Calculated properties

With PBE, we obtain for antifluorite Li2Se (+1.6% uniaxial strain along [001]) a calculated band-gap energy of 2.9 eV.
Calculations on TiTaO4 [C2/m] with r²SCAN+U yield a highest magnetic moment on any atom of 0.68 Bohr magnetons, a net magnetization of 0.00 T and a ferromagnetic stabilization energy relative to the lowest competing magnetic order of -5 meV per magnetic atom.